DFT results

CoGaV3Se8 (No. 160); r2SCAN; highest phonon frequency: 338 cm-1; mean phonon frequency: 177 cm-1; Debye temperature of the mean phonon frequency: 340 K; widest phonon gap: 29 cm-1; zero point energy: 32.9 meV/atom; isochoric specific heat at 298 K: 0.331 J/(g K)
amorphous Hf60Al20Zr20 oxide; r²SCAN+rVV10 (remark: a learned potential made the glass; this method failed its lab check; its conductivities tend to be low); Allen-Feldman thermal conductivity at 300 K: 0.907 W/(m K); thermal diffusivity at 300 K: 0.350 mm²/s
Ba3B6O11(OH)2 (No. 7); r2SCAN (remark: signs depend on the cell's orientation); second-harmonic coefficient (d11): -0.58 pm/V; second-harmonic coefficient (d33): 0.43 pm/V; second-harmonic coefficient (d13): 0.37 pm/V; second-harmonic coefficient (d31): 0.20 pm/V; second-harmonic coefficient (d12): -0.19 pm/V; second-harmonic coefficient (d32): -0.09 pm/V
Cs3Tl2GaO6 (No. 12), (010) plane strained biaxially by +0.75%; r2SCAN; energy relative to the unstrained cell: 0.632 meV/atom; mean in-plane stress, positive in tension: 0.929 GPa
BiMgO3 (R3), at 300 K; r2SCAN; cubic forces at classical thermal displacements percent of harmonic: 16; four phonon percent of heat carrying phonons scattering: 6; tunnelling percent of conductivity: 12
SnGe4C (No. 119), at 2 gigapascals; PBEsol; lowest optical phonon at the zone centre (negative if imaginary): 42.07 cm⁻¹
luzonite-type InGa3As4, holes; r²SCAN + spin-orbit coupling (remark: The undoped crystal's own electrons and holes change the coefficient by 10 μV/K or more up to 10¹⁸ per cm³ at 600 K and up to 10¹⁹ at 900 K, and the second set's often at heavier doping and lower temperature too. Those values hang on the gap, and on giving electrons and holes the same relaxation time. r2SCAN usually makes a gap too narrow. HSE06 gives these bands a gap of 0.89 eV); highest power factor over relaxation time (300 K): 8.3 ×10¹⁰ W/(m K² s); highest power factor over relaxation time (600 K): 30 ×10¹⁰ W/(m K² s); highest power factor over relaxation time (900 K): 61 ×10¹⁰ W/(m K² s)
Ba3Ho2Cu2PtO10 (No. 12); r2SCAN; rms displacement at 298 K (Cu, a): 0.069 Å; rms displacement at 298 K (Cu, b): 0.070 Å; rms displacement at 298 K (Cu, c): 0.072 Å; rms displacement at 298 K (Pt, a): 0.056 Å; rms displacement at 298 K (Pt, b): 0.059 Å; rms displacement at 298 K (Pt, c): 0.053 Å
As26Se43S31 glass; r²SCAN+rVV10 (remark: a learned potential made the glass; this method failed its lab check; its conductivities tend to be low); Allen-Feldman thermal conductivity (600 K): 0.140 W/(m K)
Al5Ge (No. 65); r2SCAN; volume: 16.2 Å³/atom
In(IO3)3 (No. 148); r²SCAN+rVV10; field gradient Vzz (In): 1.89 ×10²¹ V/m²; field gradient's asymmetry (In): 0.00; quadrupole coupling size (In): 35.2 MHz; highest NQR line (In): 5.87 MHz; field gradient Vzz (I): -58.3 ×10²¹ V/m²; field gradient's asymmetry (I): 0.16
Bi3AsTe6 (No. 160); r²SCAN + spin-orbit coupling (remark: The undoped crystal's own electrons and holes change the coefficient by 10 μV/K or more up to 10¹⁹ per cm³ at 300 K, up to 10²⁰ at 600 K and up to 10²⁰ at 900 K, and the second set's often at heavier doping and lower temperature too. Those values, of which some even have their sign reversed, hang on the gap, and on giving electrons and holes the same relaxation time. r2SCAN usually makes a gap too narrow. HSE06 gives these bands a gap of 0.07 eV); undoped Seebeck coefficient with scattering by density of states (300 K): -85 μV/K; undoped Seebeck coefficient with scattering by density of states (600 K): -73 μV/K; undoped Seebeck coefficient with scattering by density of states (900 K): -74 μV/K
Bi4O5I2 (No. 14); r²SCAN+rVV10; density: 7.28 g/cm³; energy above competing phases: 74 meV/atom; cohesive energy: 3.66 eV/atom
MgTiTeO6 (No. 163), free carriers (electrons); r²SCAN + spin-orbit coupling; Seebeck coefficient at 900 K (doping 1e+18 per cm³): -717 μV/K; Seebeck coefficient at 900 K (doping 1e+19 per cm³): -519 μV/K; Seebeck coefficient at 900 K (doping 1e+20 per cm³): -324 μV/K; Seebeck coefficient at 900 K (doping 1e+21 per cm³): -151 μV/K
Sc2HfN2 (No. 166); r2SCAN; log moment slope with log volume: 0.16; hydrostatic bulk modulus: 142 GPa
CsYHgSe3 (No. 63), calculated at 300 K; r²SCAN+rVV10; median speed (heat carriers along the worst direction): 1.0 km/s; median lifetime (heat carriers along the worst direction): 16 ps
Ti2Rh2Cu2InAl (No. 115); r2SCAN; quadrupole coupling size (Al): 1.53 MHz; highest NQR line (Al): 0.458 MHz
Na2AgPaS4 (No. 10); r2SCAN; energy above hull: 28 meV/atom; cohesive energy: 4.29 eV/atom; density: 4.82 g/cm³; formation energy with spin-orbit coupling: -1.396 eV/atom
BaRhPt2In4 (No. 166); r2SCAN; plasma frequency: 4.43 eV; rms Fermi velocity: 6.12 ×10⁵ m/s; resistivity times mean free path: 17.0 ×10⁻¹⁶ Ω m²; lowest plasma frequency: 2.22 eV; highest plasma frequency: 5.19 eV; resistivity times mean free path along best axis: 12.7 ×10⁻¹⁶ Ω m²
(10-11) NaLi3BaB6O12 surface (No. 148), top layer O, then Li, B, O, O and 2 O, from the bulk band edges; HSE06; surface electron affinity: 0.67 eV
WPt6Au (No. 123); r2SCAN; interband ε2 (3 eV): 18; interband ε2 (5 eV): 6.8
Ta on top of InAlP2(001); r²SCAN with HSE06 band edges (remark: this method failed a lab check: a barrier's change between two contacts on one III–V crystal; this method failed a lab check: a barrier's change between two nitrides or other such compounds on Si or Ge); electron barrier: 1.03 eV; hole barrier: 1.20 eV
TlCoZrSe3 (No. 11); r²SCAN+rVV10; energy above hull: 5 meV/atom; cohesive energy: 4.53 eV/atom; density: 6.70 g/cm³; formation energy with spin-orbit coupling: -0.937 eV/atom
YLaIrZn (No. 216); PBEsol+SOC; volume: 21.9 Å³/atom